[DFT (PBEsol)] Mg5Se3STe (Cm): unit cell volume = 415.5 Å³, number of formula units Z = 2, volume per atom = 20.78 Å³